DFT results

* Ru$_2$DyP$_2$ (I4/mmm): DFT-r2SCAN V$_{zz}$ at the Ru nucleus 0.33 ×10²¹ V/m², η of the EFG at Ru 0.00, Ru quadrupolar coupling magnitude 3.68 MHz, highest-frequency Ru NQR line 1.10 MHz, V$_{zz}$ at the P nucleus 3.94 ×10²¹ V/m², η of the EFG at P 0.00
* Mg3Sn2O7 (Cmc21): DFT-r2SCAN (remark: signs depend on the cell's orientation) second-order NLO tensor element d$_{33}$ -1.57 pm/V, second-order NLO tensor element d$_{31}$ 0.54 pm/V, second-order NLO tensor element d$_{32}$ 0.03 pm/V
* potassium scandium plutonium telluride K$_{4}$ScPu$_{3}$Te$_{8}$ (R$\bar{3}$m, no. 166): r2SCAN+rVV10 magnetization 0.31 T
* ZrAg$_{2}$SeS$_{2}$ (C2/m, no. 12): DFT-r2SCAN cell volume per atom 22.9 Å³/atom
* Zn4SeS2Te (Cm), +1.2% uniaxial strain along [100]: DFT-r2SCAN lowest Γ-point phonon frequency excluding acoustic modes (imaginary reported as negative) 53.19 cm^-1
* lead magnesium rhenium oxide Pb$_{2}$MgReO$_{6}$ (Fm$\bar{3}$m, no. 225): DFT-r2SCAN highest-frequency O NQR line 0.164 MHz
* KC$_{2}$O$_{2}$N$_{5}$ (P$\bar{1}$, no. 2): DFT-r2SCAN 2p-projected electron count per N site in the occupied bands 2.9, band center ε_2p − E$_{VBM}$ of occupied N states -4.76 eV
* MgHgSn2As4 (I-4), (110) surface, ending in HgSnAs2 over MgSnAs2, from the bulk band edges: r2SCAN+rVV10 surface EA 5.08 eV
* bilayer of GaNH$_{3}$F$_{3}$: r2SCAN+rVV10 interlayer gap d$_{gap}$ (nucleus to nucleus) 1.543 Å
* KNa3Ag2P2 (Pm): DFT-r2SCAN energy above the convex hull 26 meV atom⁻¹, cohesive energy E$_{c}$ 2.48 eV atom⁻¹, mass density 3.43 g/cc
* barium copper rhodium oxide BaCu$_{3}$Rh$_{4}$O$_{12}$ (Im$\bar{3}$, no. 204): r2SCAN+U plasma energy 1.86 eV, √⟨v_F²⟩ 2.10 ×10⁵ m/s, ρ$_{0λ}$ product 32.6 ×10⁻¹⁶ Ω m², spin polarisation of the current -100 %
* intermetallic Ca$_{4}$RhIr (C2/c, no. 15): DFT-r2SCAN resistivity × MFP, worst axis 41.7 ×10⁻¹⁶ Ω m²
* intermetallic TiPt$_{3}$ (I4/mmm, no. 139): DFT-PBEsol heat of formation -0.84 eV atom⁻¹
* strontium niobium oxide Sr$_{3}$Nb$_{2}$O$_{8}$ (R$\bar{3}$m, no. 166): DFT-r2SCAN energy above the convex hull 62 meV atom⁻¹, cohesive energy E$_{c}$ 6.29 eV atom⁻¹, mass density 4.70 g/cc
* TlCdCrCl6 (P312), (11-20) surface, 9.7 Å film: DFT-HSE06 surface IP 8.02 eV
* KSmS$_{2}$(0001) (R$\bar{3}$m)/MgTe$_{2}$O$_{5}$(010) (Pbcn) heterostructure: r2SCAN+rVV10 with HSE06 band edges (remark: 4f levels left out) VBO (film − the substrate) 2.72 eV, CBO (film − the substrate) 2.54 eV
* hafnium nitride Hf$_{3}$N$_{4}$ (C2/m, no. 12), calculated at 600 K: DFT-r2SCAN cutoff frequency for 50% of the phonon heat transport 80 cm^-1, cutoff frequency for 90% of the phonon heat transport 234 cm^-1
* chromium iridium phosphide CrIr$_{5}$P (P4/mmm, no. 123): DFT-r2SCAN CIELAB lightness L* 80, a* coordinate in CIELAB color space 6, CIELAB b* (+ yellow, − blue) 0.00, chroma (C*$_{ab}$) 6
* CuInSnSe4 (I-4): r2SCAN+rVV10 and r2SCAN electron Fröhlich parameter α$_{e}$ 0.204, electron polaron binding energy 4.7 meV, electron polaron effective mass 0.11 m_e, Fröhlich coupling constant α for holes 0.467, h⁺ polaron binding energy 11 meV
* calcium rhodium iridium phosphide CaRhIrP$_{2}$ (P3$_{2}$21, no. 154): DFT-r2SCAN V$_{zz}$ at the Ca nucleus -1.43 ×10²¹ V/m², η of the EFG at Ca 0.58, Ca quadrupolar coupling magnitude 1.41 MHz, highest-frequency Ca NQR line 0.292 MHz, V$_{zz}$ at the Rh nucleus 8.07 ×10²¹ V/m², η of the EFG at Rh 0.06
* amorphous Al2O3, Ga on Al's site: DFT-HSE06 (remark: this method missed its lab check; a learned potential made the glass) SD of vertical charge transition level from E$_{VBM}$ across defect sites (q: +1 → 0) 0.21 eV, SD of vertical charge transition level from E$_{VBM}$ across defect sites (q: -1 → 0) 0.44 eV, SD of vertical charge transition level from E$_{VBM}$ across defect sites (q: -2 → -1) 0.39 eV
* TlSmSe2 (R-3m), holes: r2SCAN with spin–orbit coupling Seebeck coefficient S at room temperature and doping concentration 1e+18 cm⁻³ 332 μV K⁻¹, Seebeck coefficient S at room temperature and doping concentration 1e+19 cm⁻³ 152 μV K⁻¹, Seebeck coefficient S at room temperature and doping concentration 1e+20 cm⁻³ 45 μV K⁻¹
* β-(Al$_{x}$Ga$_{1-x}$)$_{2}$O$_{3}$ (x = 0.375)/β-Al$_{0.25}$In$_{0.25}$Ga$_{1.5}$O$_{3}$, coherently strained to (010)-oriented β-Al$_{0.75}$Ga$_{1.25}$O$_{3}$: a dielectric-dependent hybrid with spin–orbit coupling CBO (second layer − the first layer) -0.848 eV, computed band gap of the first layer 5.973 eV, computed band gap of the second layer 5.085 eV
* CaSnN₂ (R3̄m): r2SCAN shifted to the HSE06 gap refractive index n (λ → ∞) 2.48, ion-clamped dielectric constant 6.16, refractive index at 589 nm 2.60, long-wavelength Δn 0.109, Δn(589 nm) 0.116, Abbe number (ν$_{d}$) 16
* intermetallic Ca$_{3}$Pd$_{2}$Ag$_{2}$ (Cmmm, no. 65): DFT-r2SCAN interband contribution to ε$_{2}$ at 3 eV 5.6, interband contribution to ε$_{2}$ at 5 eV 4.0
* MnK$_{2}$Cl$_{5}$Br (I4mm, no. 107): r2SCAN0 computed bandgap 2.23 eV
* amorphous Si95Al5 oxynitride with 50% N: r2SCAN+rVV10 (remark: a learned potential made the glass; this method failed its lab check; its conductivities tend to be low) harmonic (Allen-Feldman) thermal conductivity at 100 K 0.461 W/m-K, harmonic (Allen-Feldman) thermal conductivity at 150 K 0.719 W/m-K, harmonic (Allen-Feldman) thermal conductivity at 200 K 0.915 W/m-K, harmonic (Allen-Feldman) thermal conductivity at 250 K 1.06 W/m-K, harmonic (Allen-Feldman) thermal conductivity at 400 K 1.33 W/m-K, harmonic (Allen-Feldman) thermal conductivity at 500 K 1.42 W/m-K
* barium magnesium gallium nitride BaMg$_{2}$Ga$_{2}$N$_{4}$ (Cm, no. 8), calculated at 600 K: DFT-r2SCAN percentage ratio of third-order to harmonic forces under classical thermal sampling 23, four-phonon percentage of the total scattering rate of heat-carrying phonons 8, percentage of κ$_{lat}$ carried by phonon coherences 8
* Cs$_{3}$H$_{2}$F (Cmcm, no. 63): DFT-PBEsol electron band mass 0.62 m_e
* platinum iridium selenide Pt$_{2}$IrSe$_{6}$ (C2/m, no. 12): r2SCAN+rVV10 average Pt Bader charge 0.16 e, average Ir Bader charge 0.26 e, average Se Bader charge -0.10 e
* cesium calcium sulfide Cs$_{6}$CaS$_{4}$ (P6$_{3}$mc, no. 186): r2SCAN+rVV10 average Cs Bader charge 0.76 e, average Ca Bader charge 1.46 e, average S Bader charge -1.50 e
* Ge–Te glass (48 at.% Ge and 52 at.% Te): r2SCAN+rVV10 (remark: a learned potential made the glass; its conductivities tend to be high) minimum thermal conductivity κ$_{min}$ at room temperature from the Cahill model 0.31 W/m-K, high-temperature limit of the Cahill-Pohl minimum thermal conductivity 0.32 W/m-K, longitudinal acoustic velocity 2.64 km/s, transverse speed of sound 1.48 km/s